Task: estimate the DFT (r2SCAN) result for rhombohedral B₂S₄Sr in R-3.
Answer: frequency of the strongest Raman-active phonon 62 1/cm, area fraction of the most intense Raman line in per cent 34, scattering efficiency of the strongest Raman line 490 ×10⁻⁹ per cm per sr, spectrally integrated Raman efficiency (all bands) 1400 ×10⁻⁹ per cm per sr and orientationally averaged clamped-ion permittivity 4.20

Q: What does r2SCAN+rVV10 and r2SCAN give for orthorhombic Ba₂HfS₅Zn in Cmc2₁?
A: The frequency of the strongest Raman-active phonon is 334 1/cm, the area fraction of the most intense Raman line in per cent is 13, the scattering efficiency of the strongest Raman line is 190 ×10⁻⁹ per cm per sr, the spectrally integrated Raman efficiency (all bands) is 1500 ×10⁻⁹ per cm per sr and the orientationally averaged clamped-ion permittivity is 5.70.

Q: What does DFT (r2SCAN) give for AlN?
A: The frequency of the strongest Raman-active phonon is 664 1/cm, the area fraction of the most intense Raman line in per cent is 47 and the orientationally averaged clamped-ion permittivity is 4.20.
Experiment gives AlN (P63mc) an electronic permittivity of 4.6.

Task: estimate the DFT (r2SCAN) result for Zn2Ga2O5 in R3m.
Answer: frequency of the strongest Raman-active phonon 651 1/cm, area fraction of the most intense Raman line in per cent 39, scattering efficiency of the strongest Raman line 26 ×10⁻⁹ per cm per sr, spectrally integrated Raman efficiency (all bands) 66 ×10⁻⁹ per cm per sr and orientationally averaged clamped-ion permittivity 4.05

Task: estimate the DFT (r2SCAN) result for monoclinic SSc₂Se₂ in C2/m.
Answer: frequency of the strongest Raman-active phonon 159 1/cm, area fraction of the most intense Raman line in per cent 24, scattering efficiency of the strongest Raman line 840 ×10⁻⁹ per cm per sr, spectrally integrated Raman efficiency (all bands) 3500 ×10⁻⁹ per cm per sr and orientationally averaged clamped-ion permittivity 8.11

Task: estimate the DFT (r2SCAN) result for tetragonal Hf₂Pt₄Sb₄Ti in I-42m.
Answer: frequency of the strongest Raman-active phonon 170 1/cm, area fraction of the most intense Raman line in per cent 21, scattering efficiency of the strongest Raman line 1400 ×10⁻⁹ per cm per sr, spectrally integrated Raman efficiency (all bands) 6700 ×10⁻⁹ per cm per sr and orientationally averaged clamped-ion permittivity 16.41

Task: estimate the DFT (r2SCAN) result for kiddcreekite (Cu₆S₈SnW).
Answer: frequency of the strongest Raman-active phonon 336 1/cm, area fraction of the most intense Raman line in per cent 65, scattering efficiency of the strongest Raman line 25000 ×10⁻⁹ per cm per sr, spectrally integrated Raman efficiency (all bands) 39000 ×10⁻⁹ per cm per sr and orientationally averaged clamped-ion permittivity 7.34

Task: estimate the DFT (r2SCAN) result for LaY3V4O16 in C222.
Answer: frequency of the strongest Raman-active phonon 379 1/cm, area fraction of the most intense Raman line in per cent 24, scattering efficiency of the strongest Raman line 250 ×10⁻⁹ per cm per sr, spectrally integrated Raman efficiency (all bands) 1100 ×10⁻⁹ per cm per sr and orientationally averaged clamped-ion permittivity 3.96

Task: estimate the DFT (r2SCAN) result for Ca5Ga6O14 in Cmc21.
Answer: frequency of the strongest Raman-active phonon 676 1/cm, area fraction of the most intense Raman line in per cent 17, scattering efficiency of the strongest Raman line 34 ×10⁻⁹ per cm per sr, spectrally integrated Raman efficiency (all bands) 200 ×10⁻⁹ per cm per sr and orientationally averaged clamped-ion permittivity 3.23